Calculations on W2Si3 (space group I4/mmm) with DFT-r2SCAN yield a density of 10.98 g cm⁻³, an E_coh per atom of 6.05 eV atom⁻¹ and a density of states at the Fermi level of 0.58 per eV per atom.
With DFT-r2SCAN, we obtain for Al4WTi3 (space group C2) a density of 5.738 g cm⁻³, a mean distance to the closest neighbouring atom of 2.670 Å, an a-axis length of 9.301 Å, a unit cell dimension b of 4.972 Å, a c-axis lattice parameter of 5.660 Å and a β (conventional cell) of 105.7 °.
With r²SCAN+rVV10, we obtain for InBi4Te7 (space group P-3m1) a density of 7.47 g cm⁻³, a signed distance to the hull of all other phases (positive above) of 21 meV atom⁻¹, an E_coh per atom of 2.78 eV atom⁻¹ and a density of states at the Fermi level of 0.334 per eV per atom.
With DFT-r2SCAN, we obtain for NbTiSbO6 (space group P1) a density of 4.96 g cm⁻³, a signed distance to the hull of all other phases (positive above) of 40 meV atom⁻¹ and an E_coh per atom of 6.02 eV atom⁻¹.
With r²SCAN+rVV10, we obtain for a-Hf-Zr-La-O-N (cation ratio Hf:Zr:La = 82:10:8, N/(N+O) = 0.42) (remark: a learned potential made the glass) a density of 9.21 g cm⁻³.
With r²SCAN+rVV10, we obtain for CuIn32As7P24 (space group Cmm2) a density of 5.00 g cm⁻³, a signed distance to the hull of all other phases (positive above) of 43 meV atom⁻¹ and an E_coh per atom of 3.35 eV atom⁻¹.
Calculations on Zr–Cu–Ti–B amorphous alloy (53 at.% Zr, 13 at.% Cu, 6 at.% Ti and 28 at.% B) with DFT-r2SCAN (remark: a learned potential made the glass) yield a density of 6.292 g cm⁻³ and a formation energy per atom (E_form) of -0.211 eV atom⁻¹.
With a learned potential, we obtain for amorphous Si79Al21 oxide a density of 2.275 g cm⁻³, a number of atoms per unit volume of 68.197 atoms/nm³ and an average cation coordination of 4.023.
Calculations on Zn2RhLa6 (space group P-62m) with DFT-r2SCAN yield a density of 6.76 g cm⁻³.
With a learned potential, we obtain for a-Si-Ta-O-N (cation ratio Si:Ta = 70:30, N/(N+O) = 0.18) a density of 3.981 g cm⁻³, a number of atoms per unit volume of 68.009 atoms/nm³ and an average cation coordination of 4.303.
Calculations on W2ZnBaTe6 (space group P-1) with DFT-r2SCAN yield a density of 6.96 g cm⁻³, a signed distance to the hull of all other phases (positive above) of 65 meV atom⁻¹, an E_coh per atom of 3.85 eV atom⁻¹ and a density of states at the Fermi level of 0.15 per eV per atom.
Calculations on ZnNa2GeO4 (space group Pc) with r²SCAN+rVV10 yield a density of 3.94 g cm⁻³, a signed distance to the hull of all other phases (positive above) of -18 meV atom⁻¹ and an E_coh per atom of 4.34 eV atom⁻¹.
Calculations on Ag8Ba (space group Cmcm) with DFT-r2SCAN yield a density of 8.22 g cm⁻³, a signed distance to the hull of all other phases (positive above) of 37 meV atom⁻¹, an E_coh per atom of 2.85 eV atom⁻¹ and a density of states at the Fermi level of 0.28 per eV per atom.
With DFT-PBEsol, we obtain for FeMnC (space group P6_3mc) a density of 8.00 g cm⁻³, a signed distance to the hull of all other phases (positive above) of 73 meV atom⁻¹ and a density of states at the Fermi level of 0.76 per eV per atom.
With r²SCAN+rVV10, we obtain for a-Ge–As–Se (25 at.% Ge, 40 at.% As and 35 at.% Se) (remark: a learned potential made the glass) a density of 4.625 g cm⁻³, an elastic modulus (E) of 25.520 GPa, an average coordination number of 2.890, an average bond length d_avg of 2.446 Å and a formation energy per atom (E_form) of -0.040 eV atom⁻¹.
Calculations on Ag8Sn (space group I4/mmm) with DFT-r2SCAN yield a density of 10.10 g cm⁻³, a mean distance to the closest neighbouring atom of 2.893 Å, an a-axis length of 8.806 Å, a c-axis lattice parameter of 4.165 Å and an average Sn-site bond length (12 nearest neighbors) of 2.965 Å.
With DFT-r2SCAN, we obtain for PtFe2Ti (space group P4/mmm) a density of 10.9 g cm⁻³.
With DFT-r2SCAN, we obtain for indium(II) oxide (space group I4/mmm) a density of 5.97 g cm⁻³, a signed distance to the hull of all other phases (positive above) of -5 meV atom⁻¹ and an E_coh per atom of 4.17 eV atom⁻¹.
Calculations on amorphous Ta2O5 with r²SCAN+rVV10 (remark: a learned potential made the glass) yield a density of 7.62 g cm⁻³.
With r²SCAN+rVV10, we obtain for a-In-Sn-Ga-O (cation ratio In:Sn:Ga = 60:35:5) (remark: a learned potential made the glass) a density of 6.63 g cm⁻³.
With DFT-r2SCAN, we obtain for SnAg2RaS4 (space group P3_121) a density of 5.34 g cm⁻³, a signed distance to the hull of all other phases (positive above) of 5 meV atom⁻¹ and an E_coh per atom of 3.67 eV atom⁻¹.
Calculations on MgMn2Se2Te (space group Imm2) with DFT-HSE06 (remark: not the ground state) yield a density of 4.082 g cm⁻³, a mean distance to the closest neighbouring atom of 2.609 Å, an a-axis length of 4.335 Å, a unit cell dimension b of 12.95 Å, a c-axis lattice parameter of 6.084 Å and an average Mn-site bond length (4 nearest neighbors) of 2.633 Å.
Calculations on PdAg2F5 (space group C2/c) with DFT-r2SCAN yield a density of 6.05 g cm⁻³, a signed distance to the hull of all other phases (positive above) of -3 meV atom⁻¹ and an E_coh per atom of 3.15 eV atom⁻¹.
With DFT-r2SCAN, we obtain for Os2Re (space group Cmcm) a density of 22.07 g cm⁻³, a signed distance to the hull of all other phases (positive above) of 10 meV atom⁻¹, an E_coh per atom of 8.01 eV atom⁻¹ and a density of states at the Fermi level of 0.65 per eV per atom.